Computed values

DFT (r2SCAN) run on Pt5SiTi [P4/mmm] finished: σ_abs/V for a small spherical nanoparticle in water at λ = 400–700 nm = 6.8 μm²/μm³, σ_abs/V for a small spherical nanoparticle in water at λ = 700–1350 nm = 2.2 μm²/μm³
DFT (PBEsol) run on Al2BaIn2SrTe8 [P422] finished: volume per atom = 35 Å³/atom
DFT (r2SCAN) run on Ga4O15Sr6Y2 [C2] finished: K/G = 1.94, longitudinal wave velocity = 5.62 km s⁻¹, shear-wave speed cs = 3.10 km s⁻¹, average sound velocity = 3.46 km s⁻¹, Debye temperature θD = 418 K, theoretical minimum κL = 1.1 W m⁻¹ K⁻¹
r2SCAN shifted to the HSE06 gap run on BaCuH4K [P2_1/m] finished: refractive index along the c axis at 589 nm = 1.94, RI at 589 nm (along b) = 2.01, index of refraction for 589 nm light polarized perpendicular to the bc-plane = 2.03
DFT (r2SCAN) run on Hf3Fe2Pd [P4/mmm] finished: electric field gradient Vzz at Fe = 1.15 ×10²¹ V/m², asymmetry parameter of the electric field gradient at Fe = 0.00, electric field gradient Vzz at Pd = -5.50 ×10²¹ V/m², asymmetry parameter of the electric field gradient at Pd = 0.00, abs(CQ) for Pd = 87.8 MHz, frequency of the uppermost Pd NQR line = 26.3 MHz
DFT (r2SCAN) run on NiAuGe2 [P-3m1], (01-11) surface, no spin finished: surface energy per unit area = 1.1 J m-2
DFT (r2SCAN) run on C4MoTi2V [R3m], manganese on the vanadium site, 1 in 4 finished: substitution energy E_sub = 1.4 eV
DFT (r2SCAN) run on B10FeTh2 [Pbam], (100) facet, B-terminated, with Fe beneath finished: workfunction = 4.9 eV
r2SCAN+rVV10 run on Bi4GeSe7 [P-3m1], (10-12) facet finished: surface energy per unit area = 0.5 J m-2
r2SCAN + spin-orbit coupling run on Li4SSe [I4_1/amd] finished: ΔSO = 0.25 eV, spin-splitting energy ΔE (VB) = 0.00 meV, VB spin-splitting coefficient α = 0.00 eV Å, conduction-band spin splitting Δc = 0.00 meV, linear spin-splitting coefficient of the conduction band = 0.00 eV Å
DFT (r2SCAN) run on Ca2Pd6Sn [C2/m] finished: unscreened Drude plasma frequency ħω_p = 3.55 eV, unscreened plasma energy (minimum over polarisation directions) = 3.25 eV, −Re(ε)/Im(ε) at a wavelength of 633 nm = 0.35, solar absorptance of an opaque sample = 38 %, visible light transmittance of a 10 nm film = 29 %, width of the energy range where the principal components of Re ε differ in sign = 0.00 eV
AM05 run on Zr2CuTe4 [I41/amd] finished: average DOS within approximately ±0.4 eV of the Fermi level = 0.487 states/eV per atom
r2SCAN+rVV10 run on Cl6NaPuRb2 [P2_1/c] finished: electron effective mass along the b axis = 46 m₀
r2SCAN+rVV10 run on amorphous Si0.68Y0.2Al0.12O0.57N0.85 (remark: a learned potential made the glass) finished: cv (harmonic, 500 K) = 0.794 J g⁻¹ K⁻¹, cv (harmonic, 600 K) = 0.843 J g⁻¹ K⁻¹
DFT (r2SCAN) run on BCuSc [Cmcm] finished: interband ε2 at 0.5 eV = 15, interband ε2 at 0.75 eV = 9.3, interband ε2 at 1 eV = 6.6, interband ε2 at 1.25 eV = 9.6, interband ε2 at 1.5 eV = 14, interband ε2 at 2 eV = 17
hybrid DFT (HSE06) run on 4H-SnS2 [P63mc], O on S's site, site 2b at 1/3 2/3 0.38 finished: ε(0/+2) − Ev = 0.15 eV, Ec − ε(0/+2) = 2.01 eV
DFT (r2SCAN) run on CoGaSc2 [P4/mmm], neutral gallium-site vacancy, 32-atom cell finished: average DOS within approximately ±0.4 eV of the Fermi level = 0.460 states/eV per atom, electron spin polarization in an energy window around EF = 18.31 %, net spin magnetisation per cell = 5.816 μ_B, maximum local spin moment = 1.521 μ_B
DFT (r2SCAN) run on As3PdZr2 [P-4m2] finished: volume per atom = 19 Å³/atom
DFT (r2SCAN) run on Zr3Pt2AuAl3 [P-62m] finished: elastic constant C11 = 233 GPa, elastic constant C12 = 99.3 GPa, elastic constant C13 = 134 GPa, elastic constant C33 = 214 GPa, elastic constant C44 = 88.5 GPa
r2SCAN with HSE06 band edges run on trirutile-type MgO6Ta2, tantalum-site vacancy finished: ε(-4/0) − Ev = 1.52 eV, Ec − ε(-4/0) = 2.88 eV, ε(-5/-4) − Ev = 1.57 eV, Ec − ε(-5/-4) = 2.83 eV
DFT (r2SCAN) run on MnCo5Zn2 [I4/mmm] finished: electric field gradient Vzz at Mn = -0.09 ×10²¹ V/m², asymmetry parameter of the electric field gradient at Mn = 0.00, abs(CQ) for Mn = 0.751 MHz, frequency of the uppermost Mn NQR line = 0.225 MHz, electric field gradient Vzz at Zn = -0.61 ×10²¹ V/m², asymmetry parameter of the electric field gradient at Zn = 0.00
DFT (r2SCAN) run on HfNbSi [Pnma] finished: average QTAIM atomic volume of Hf = 15.1 Å3, average QTAIM atomic volume of Nb = 17.1 Å3, average QTAIM atomic volume of Si = 20.7 Å3
r2SCAN+U run on F7O5V4 [P1] finished: ΔEf = -2.8 eV/atom
r2SCAN+rVV10 run on AsCs4O3 [R-3m], (0001) facet finished: surface energy per unit area = 0.1 J m-2